Simulation summary

At the r2SCAN meta-GGA level, the (221) surface of CuMgO2 in Cmme (ending in half a plane of O over half a plane of Cu, half a plane of O and Mg2O2) shows a perpendicular relaxation of the outermost oxygen atoms away from the slab's central plane of 0.38 angstrom.
According to r2SCAN meta-GGA, the (011) BaZn2O3 surface in Immm (outermost layer a half layer of Ba, subsurface O) has a perpendicular relaxation of the outermost barium atoms away from the slab's central plane of -0.30 angstrom.
At the r2SCAN+rVV10 level, the (010) CsPbPSe4 surface in Pnma (outermost layer a half layer of Se, subsurface CsPbPSe2) shows a perpendicular relaxation of the outermost selenium atoms away from the slab's central plane of -0.13 angstrom.
At the r2SCAN+rVV10 level, the (2-1-16) surface of YAg3Te3 in R-3 (ending in Ag2Te2 over AgTe) shows a perpendicular relaxation of the outermost tellurium atoms away from the slab's central plane of 0.13 angstrom and a perpendicular relaxation of the outermost silver atoms away from the slab's central plane of -0.75 angstrom.
According to r2SCAN meta-GGA, the (100) surface of CsLaP4O12 in P21 (ending in O over half a plane of O and PO) has a perpendicular relaxation of the outermost oxygen atoms away from the slab's central plane of 0.05 angstrom.
According to r2SCAN meta-GGA, the (101) SrCuSeF surface in P4/nmm (outermost layer Se, subsurface CuF) has a perpendicular relaxation of the outermost selenium atoms away from the slab's central plane of -0.03 angstrom.
At the r2SCAN+rVV10 level, the (010) CuHgInTe3 surface in Cm (outermost layer CuHgInTe3, subsurface CuHgInTe3) shows a perpendicular relaxation of the outermost copper atoms away from the slab's central plane of -0.57 angstrom, a perpendicular relaxation of the outermost mercury atoms away from the slab's central plane of -0.59 angstrom and a perpendicular relaxation of the outermost indium atoms away from the slab's central plane of -0.55 angstrom.
According to r2SCAN meta-GGA, the (101) Sc4AsSe4 surface in I4/m (outermost layer Se, subsurface Sc) has a perpendicular relaxation of the outermost selenium atoms away from the slab's central plane of 0.00 angstrom.
According to r2SCAN+rVV10, the (010) surface of Hg3CdTe4 in Pmn21 (ending in Hg2Te2 over HgCdTe2) has a perpendicular relaxation of the outermost mercury atoms away from the slab's central plane of -0.71 angstrom and a perpendicular relaxation of the outermost tellurium atoms away from the slab's central plane of 0.27 angstrom.
According to r2SCAN meta-GGA, the (100) TiCuSi surface in Pnma (outermost layer Ti, subsurface Cu) has a perpendicular relaxation of the outermost titanium atoms away from the slab's central plane of -0.29 angstrom.
According to r2SCAN meta-GGA, the (100) Fe2Pd3Au surface in P4/mmm (outermost layer a half layer of Pd, subsurface Fe2Au) has a perpendicular relaxation of the outermost palladium atoms away from the slab's central plane of -0.07 angstrom.
According to r2SCAN+rVV10, the (0001) surface of YbCd2Sb2 in P-3m1 (ending in Cd over Sb) has a perpendicular relaxation of the outermost cadmium atoms away from the slab's central plane of -0.32 angstrom.
At the r2SCAN meta-GGA level, the (100) CaBiO2F surface in P2_1/m (outermost layer F, subsurface CaBi) shows a perpendicular relaxation of the outermost fluorine atoms away from the slab's central plane of -0.33 angstrom.
At the r2SCAN meta-GGA level, the (201) CaPtSi surface in P2_13 (outermost layer Pt, subsurface Pt and Si) shows a perpendicular relaxation of the outermost platinum atoms away from the slab's central plane of -0.83 angstrom.
According to r2SCAN+rVV10, the (010) Sr2ZnBi2 surface in Ibam (outermost layer Sr, subsurface Bi) has a perpendicular relaxation of the outermost strontium atoms away from the slab's central plane of -0.11 angstrom.
According to r2SCAN meta-GGA, the (011) surface of LiYSiO4 in P21/c (ending in Li over O) has a perpendicular relaxation of the outermost lithium atoms away from the slab's central plane of -0.41 angstrom.